First-principles data

r2SCAN run on tetragonal Pt₄RhTa₅ [P4/mmm] finished: Im ε_inter at ħω = 3 eV = 13, Im ε_inter at ħω = 5 eV = 12